{"compound": "ScSeS", "space_group": "No. 12", "system": "(201)-oriented surface", "method": "r2SCAN+rVV10", "surface ionisation energy I at the semilocal level [eV]": 6.86, "surface electron affinity (semilocal DFT) [eV]": 5.66}